{"compound": "CrIr4Ga3", "space_group": "P4/mmm", "method": "DFT-r2SCAN", "mean atomic volume [Å3/atom]": 14}
{"compound": "Hf2PtSe3STe2", "space_group": "Cm", "system": "+3% (001) biaxial strain", "method": "r2SCAN+D3(BJ)", "mean atomic volume [Å3/atom]": 26}
{"compound": "Sc2Zr3Zn2", "space_group": "R3m", "method": "PET-MAD-S 1.6 (machine-learned potential)", "mean atomic volume [Å3/atom]": 21}
{"compound": "Ba3Sn3Bi4", "space_group": "R-3m", "method": "DFT-r2SCAN", "mean atomic volume [Å3/atom]": 38}